Crystal; Symmetry; Case; Theory; r2SCAN direction-averaged lattice thermal conductivity κL at 300 K [W m-1 K-1]; Lowest directional κL at 300 K (r2SCAN, phonon BTE) [W m-1 K-1]; Ratio of maximum to minimum directional lattice thermal conductivity at 300 K from the Boltzmann transport equation with the r2SCAN functional; Average phonon broadening relative to mode frequency at 300 K from the BTE with the r2SCAN functional [%]; Relative coherence contribution to the lattice thermal conductivity at 300 K (BTE, r2SCAN) [%]
NaZn2InTe4; I-4; temperature: 300; Boltzmann equation in r2SCAN; 2.35; 2.06; 1.21; 1.75; 3.01